{"formula": "Sr2CeSnO6", "sg": "#14", "xc": "r²SCAN with spin–orbit coupling", "SOC-induced valence-band spin splitting [meV]": 0.00, "valence-band spin-splitting strength α_v [eV Å]": 0.00, "SOC-induced conduction-band spin splitting [meV]": 0.00, "conduction band spin splitting parameter α_c [eV Å]": 0.00}
{"formula": "TlSnGe2Br8", "sg": "#2", "xc": "r²SCAN+rVV10", "N(E_F) with SOC [per eV per atom]": 0.19}